In₂Au₂Sn (P3m1, #156)
functional: PET-MAD-S 1.6 (machine-learned potential)
conventional cell volume: 120.9 Å³
number of formula units Z: 1

AcZn₂VN₄ (I-42m, #121)
functional: DFT (r2SCAN)
conventional cell volume: 211.9 Å³
number of formula units Z: 2
volume per atom: 13.24 Å³